Simulation summary

## FeNi3ZnAl3 in P4mm
LDA results
volume of the unit cell: 89.83 Å³
number of atoms in the cell: 8
volume per atom: 11.23 Å³

## CoCrF6Li in P4_2nm
r²SCAN+U results
unit cell volume (Z = 2): 195.8 Å³

## ordered Mg0.5Zn0.5O in P-6m2
LDA results
unit cell volume (4 atoms): 42.87 Å³

## Ba3In2O3Se3 in Imm2
r2SCAN results
conventional cell volume: 560.5 Å³
number of formula units Z: 2

## ordered In0.75Ga0.25As in Cm
optB86b-vdW results
cell volume V (16 atoms): 439.8 Å³

## BaCuGaSi2 in I-4m2
HSE06 results
unit-cell volume: 199.0 Å³
number of formula units Z: 2
volume per atom: 19.90 Å³

## Hf2N5V3 in P-6m2
PBEsol results
cell volume V: 96.88 Å³
number of atoms in the cell: 10

## NiPd in Pm-3m
SevenNet-l3i5 (machine-learned potential) results
cell volume V (2 atoms): 26.88 Å³

## Hf3Ru2N5 in Immm
PBE results
volume of the conventional unit cell (20 atoms): 222.6 Å³

## ordered Hf0.5Ti0.5S2 in P-3m1
r²SCAN+D3(BJ) results
cell volume V (24 atoms): 497.9 Å³

## BaCo4La2O10Sr in I4/mmm
SevenNet-l3i5 (machine-learned potential) results
conventional cell volume (36 atoms): 485.2 Å³

## IrPTe in Pca2_1
BEEF-vdW results
volume of the conventional unit cell (12 atoms): 229.9 Å³